Simulation summary

DFT-HSE06 run on BaNiF5 [P212121] finished: calculated energy gap = 3.2 eV
Boltzmann equation in r2SCAN run on Zr3MoN6 [Cmc21] finished: relative coherence contribution to the lattice thermal conductivity at 300 K (BTE, r2SCAN) = 6.79 %, anisotropy factor κ_lat(max)/κ_lat(min) at T = 300 K from the BTE with the r2SCAN meta-GGA = 1.56, minimum principal component of κph(300 K) from the BTE at the r²SCAN level = 5.02 W/(m·K), r2SCAN Boltzmann-equation mean phonon linewidth relative to frequency at 300 K = 1.73 %, orientation-averaged phonon thermal conductivity at 300 K from r²SCAN Boltzmann transport calculations = 6.79 W/(m·K), average lattice thermal conductivity at 300 K for a grain size of 20 nm (r2SCAN) = 2.78 W/(m·K)
DFT-r2SCAN run on BaMgZn [P-62m] finished: minimum Mg–Zn interatomic distance = 2.95 Å, minimum Ba–Zn interatomic distance = 3.40 Å
r2SCAN with spin–orbit coupling run on α-La2S3 (remark: The undoped crystal's own electrons and holes change the coefficient by 10 μV/K or more up to 10¹⁸ per cm³ at 900 K, and the second set's often at heavier doping and lower temperature too. Those values hang on the gap, and on giving electrons and holes the same relaxation time. r2SCAN usually makes a gap too narrow. HSE06 gives these bands a gap of 1.68 eV) finished: undoped electrical conductivity over relaxation time at 900 K = 0.0027 ×10¹⁸ per Ω m s
DFT-r2SCAN run on CsBiMo2O8 [Pccm] finished: EST (electron) = 0.67 eV, electron polaron level below the CBM = 1.60 eV, EST (electron localised on a metal or metalloid) = 0.67 eV
r2SCAN with spin–orbit coupling run on NaCu3Te2 [R-3m], conduction electrons (remark: The undoped crystal's own electrons and holes change the coefficient by 10 μV/K or more up to 10¹⁸ per cm³ at 600 K and up to 10¹⁹ at 900 K, and the second set's often at heavier doping and lower temperature too. Those values hang on the gap, and on giving electrons and holes the same relaxation time. r2SCAN usually makes a gap too narrow. HSE06 gives these bands a gap of 0.79 eV) finished: peak relaxation-time-normalized power factor at 300 K with S at least 100 μV K⁻¹ in absolute value = 1.2 ×10¹⁰ W/(m K² s), peak relaxation-time-normalized power factor at 600 K with S at least 100 μV K⁻¹ in absolute value = 36 ×10¹⁰ W/(m K² s)
SOGGA run on IrPdCuGa [F-43m], +2% biaxial strain in the (001) plane (remark: without LO-TO splitting) finished: highest-frequency Γ mode without LO–TO splitting = 219 cm-1
DFT-r2SCAN run on 2H-MoTe2 finished: net spin moment = 0.0 μB per atom